Computed values

rock salt scandium monoselenide | DFT (r2SCAN) | cell volume: 162.9 Å³ | number of atoms in the cell: 8
MgPd3Pt2 (P21/m) | DFT (r2SCAN) | cell volume (Z = 2): 181.3 Å³
FeCo3Pt2 (P2/m) | hybrid DFT (HSE06) (remark: doubtful) | cell volume (Z = 1): 81.37 Å³ | volume per atom: 13.56 Å³
dicalcium nitride (R-3m) | MACE-MPA-0 (machine-learned potential) | cell volume (hexagonal axes, Z = 3): 211.5 Å³ | volume per atom: 23.50 Å³
Fe2Pd3Zn (P4/mmm) | DFT (r2SCAN) | cell volume (Z = 1): 82.81 Å³
Li2PbUCl8 (P-1) | r2SCAN+U | cell volume: 346.1 Å³ | number of atoms in the cell: 12
HfTiS2Se2 (C2/m) | HSE06+D3 | cell volume: 269.5 Å³ | number of formula units Z: 2
Na3Cd2Cl7 (Cmc21) | DFT (r2SCAN) | cell volume (48 atoms): 1151 Å³ | volume per atom: 23.97 Å³
strontium metavanadate (Pnma) | DFT (r2SCAN) | cell volume: 449.3 Å³ | number of atoms in the cell: 36
bcc tantalum | DFT (r2SCAN) | cell volume (2 atoms): 36.21 Å³ | volume per atom: 18.11 Å³
Bi3VTaO9 (P21) | PBE+U | cell volume (28 atoms): 383.9 Å³
Mg2Cd3S4Te (R3m) | hybrid DFT (HSE06) | cell volume (hexagonal axes): 790.8 Å³ | number of formula units Z: 3
triamminetrichlororhodium(III) (P21/m) | r2SCAN+rVV10 | cell volume (Z = 2): 341.8 Å³
Ca2Rh3Al (R-3m) | DFT (r2SCAN) | cell volume (hexagonal axes, Z = 3): 319.4 Å³
Mg14HgZnO16 (P4/mmm) | hybrid DFT (HSE06) | cell volume: 311.4 Å³ | number of formula units Z: 1
CdZnS2 (P4/mmm) | DFT (PBEsol) | cell volume (4 atoms): 71.92 Å³
MoSnS4 (I-4) | DFT (PBEsol) | cell volume (Z = 2): 327.2 Å³
W7Zn (C2/m) | DFT (r2SCAN) | cell volume (Z = 8): 1007 Å³
Cu2Ga2Te3Se (C2) | HSEsol | cell volume: 404.2 Å³ | number of formula units Z: 2
LaLuAl2O6 (R32) | MACE-MPA-0 (machine-learned potential) | cell volume (hexagonal axes): 319.1 Å³ | number of atoms in the cell: 30
U4ZrC3 (R-3m) | DFT (r2SCAN) | cell volume (hexagonal axes): 364.8 Å³ | number of atoms in the cell: 24
Zr3O (R32) | DFT (r2SCAN) | cell volume (hexagonal axes, Z = 12): 862.6 Å³
LaAg5In2 (C2/m) | DFT (r2SCAN) | cell volume (Z = 14): 2387 Å³
Rb2PdTeO5 (Cmcm) | DFT (r2SCAN) | cell volume: 562.3 Å³ | number of atoms in the cell: 36